DFT results

1. Ba₂H₃NO₆ in #189: DFT-PBE unit cell volume (12 atoms) 166.3 Å³
2. NaRhF₆ in #12: DFT (r2SCAN) unit cell volume (16 atoms) 249.8 Å³
3. β-PdCu: DFT-PBEsol unit cell volume 25.99 Å³, number of formula units Z 1, volume per atom 12.99 Å³
4. CaCu₂Ga in #166: optB86b-vdW unit cell volume (hexagonal axes, 12 atoms) 224.2 Å³
5. HfMn₃Fe₃SiGe₅ in #3: MACE-MPA-0 (machine-learned potential) unit cell volume (Z = 1) 178.8 Å³
6. BaMoAsO6 in P312: SevenNet-l3i5 (machine-learned potential) unit cell volume (Z = 1) 135.9 Å³
7. LuMgTiH₇ in #156: r2SCAN+rVV10 unit cell volume 79.80 Å³, number of formula units Z 1
8. SrCO₃ in #155: DFT (r2SCAN) unit cell volume (hexagonal axes, Z = 3) 218.1 Å³
9. LiFeF4 in Cmmm: DFT (r2SCAN) unit cell volume (Z = 2) 129.3 Å³
10. Mo₂FeTe₄ in #2: hybrid DFT (HSE06) unit cell volume 344.6 Å³, number of formula units Z 2
11. La₄GePTe₂ in #10: r2SCAN+rVV10 unit cell volume (Z = 1) 251.9 Å³
12. Na₂La₂SbCl₅ in #139: PET-OMat-S+D3(BJ) (machine-learned potential) unit cell volume (20 atoms) 667.4 Å³
13. GeSi2P4 in P21/m: PET-OMat-S (machine-learned potential) unit cell volume (14 atoms) 315.8 Å³
14. LiAg₆F₁₂ in #2: DFT (r2SCAN) unit cell volume 264.5 Å³, number of formula units Z 1, volume per atom 13.92 Å³
15. Al₄CN₂O in #121: SevenNet-l3i5 (machine-learned potential) unit cell volume (Z = 2) 177.1 Å³
16. tetragonal Ni₁₂P₅: DFT-PBE unit cell volume (Z = 2) 378.1 Å³
17. Mg3Ir2RhGa3 in P-62m: PET-OMAD-S (machine-learned potential) unit cell volume 138.1 Å³, number of formula units Z 1
18. D022 TiAl₃ in #139: EAM (force field) (remark: doubtful: it relaxed to a cell whose proportions differ from the given one's by over 8%) unit cell volume 133.4 Å³, number of atoms in the cell 8
19. Cr₃Co₃B in #227: DFT-PBE unit cell volume (Z = 16) 1178 Å³, volume per atom 10.52 Å³
20. Mg₃CdSe₄ in #65: vdW-DF3-opt2 unit cell volume 339.9 Å³, number of atoms in the cell 16, volume per atom 21.25 Å³
21. MnZnP₂O₇ in #5: HISS unit cell volume (22 atoms) 242.2 Å³
22. Zn₄SbBr₅ in #25: r2SCAN+rVV10 unit cell volume 288.5 Å³, number of atoms in the cell 10
23. Sc2Zn2AsSbO2 in P4mm: DFT-PBEsol unit cell volume (Z = 1) 129.9 Å³
24. SrAg₂Al₃ in #191: PET-OMAD-S (machine-learned potential) unit cell volume (6 atoms) 118.3 Å³, volume per atom 19.72 Å³
25. MnP-type NiSi: MACE-MPA-0 (machine-learned potential) unit cell volume 96.61 Å³, number of formula units Z 4
26. GaAl₂N₃ in #156: MACE-MPA-0 (machine-learned potential) unit cell volume 132.1 Å³, number of atoms in the cell 12
27. B20 RuGe: PET-OMat-S (machine-learned potential) unit cell volume (Z = 4) 117.0 Å³
28. PdNi2B in Cmcm: DFT (r2SCAN) unit cell volume (Z = 4) 164.6 Å³
29. CaMg₂ in #194: DFT-PBE unit cell volume (Z = 4) 339.5 Å³
30. ZrTaV₆ in #38: HSEsol unit cell volume (16 atoms) 235.0 Å³, volume per atom 14.69 Å³
31. BeCN2 in Pnma: DFT (r2SCAN) unit cell volume (32 atoms) 302.7 Å³
32. NaSrHg₂ in #225: DFT-PBEsol unit cell volume 439.4 Å³, number of formula units Z 4